Computed values

## BiBaBS₄ in #11
r2SCAN+rVV10 results
formation energy per atom: -1.07 eV per atom